LiPtAl (space group F-43m)
functional: r²SCAN
magnetic moment per formula unit: 0.00 μB

TaCuSi (space group P4/nmm, no. 129)
functional: r²SCAN
total magnetic moment per formula unit: 0.00 μB

V2FeIr (space group P4/mmm, no. 123)
functional: r²SCAN
total magnetic moment per formula unit: 0.51 μB

Rb2FeO4 (rubidium ferrate(VI)) (space group Pnma, no. 62)
functional: r2SCAN+U
total magnetic moment per formula unit: 0.00 μB

Mn3O4 (trimanganese tetroxide) (space group I41/amd, no. 141)
functional: vdW-DF-cx
remark: in its own antiferromagnetic order
total spin moment: 0.00 μB per formula unit

RuCo4Cu4 (space group I4/mmm)
functional: r²SCAN
remark: another spin order may be lower
magnetic moment: 9.21 μB/formula unit

Li4P2S6 (lithium hexathiohypodiphosphate) (space group P-31m, no. 162)
functional: r2SCAN+rVV10
net magnetic moment per formula unit: 0.00 μB

Ga2Sn3Bi2 (space group Pnnm)
functional: r2SCAN+rVV10
net moment: 0.00 μB/formula unit

CsBeCl3 (space group P31, no. 144)
functional: r2SCAN+rVV10
magnetic moment per formula unit: 0.00 μB

Co3Al4 (space group R-3m, no. 166)
functional: r²SCAN
remark: the magnetic order is undecided
net moment: 0.00 μB/formula unit

Ba7Mg26P7 (space group P4/mmm)
functional: PBEsol
net moment: 0.27 μB per formula unit

TlCrWO6 (space group P312, no. 149)
functional: r2SCAN+U
magnetic moment per formula unit: 0.00 μB

NdC3O6H3 (space group R3m, no. 160)
functional: PBEsol
remark: other calculations of this phase find no net moment
net moment per formula unit: 3.00 μB

CsCr2NSe2 (space group Pmm2, no. 25)
functional: PBE
magnetic moment: 0.00 μB/formula unit

Co9B (space group Cmcm, no. 63)
functional: r²SCAN
remark: the magnetic order is undecided
total magnetic moment per formula unit: 16.28 μB

Rb2LiScCl6 (space group Fm-3m, no. 225)
functional: r²SCAN
total magnetic moment: 0.00 μB/formula unit

Cu2Mg2O3 (space group P4/mmm)
functional: r²SCAN
total spin moment per formula unit: 0.00 μB

LuYIr2 (space group Fm-3m)
functional: PBE
net magnetic moment: 0.00 μB/formula unit

Nd2O2Se (neodymium oxyselenide) (space group P-3m1, no. 164)
functional: r²SCAN
remark: 4f moments left out
total magnetic moment: 0.00 μB/formula unit

FeB-type LaSi (space group Pnma)
functional: r²SCAN
total magnetic moment: 0.00 μB per formula unit

NiFe5 (space group P2/m, no. 10)
functional: PBEsol+SOC
remark: another spin order may be lower
magnetic moment: 13.27 μB per formula unit

ZrSc2Fe3Pt6 (space group C2/m, no. 12)
functional: PBEsol+SOC
remark: another spin order may be lower
magnetic moment: 7.45 μB per formula unit

CaLaBe4C4 (space group P4/mmm, no. 123)
functional: r²SCAN
magnetic moment: 0.00 μB per formula unit

Tb3AsSe3 (space group Pm-3m, no. 221)
functional: r2SCAN+rVV10
remark: 4f moments left out
net magnetic moment per formula unit: 0.00 μB